Calculated properties

Task: estimate the DFT-r2SCAN result for interstitial Co in MgAl6O10 in Cm (remark: may include the filling of a band).
Answer: single-atom cobalt binding energy in the host -4.47 eV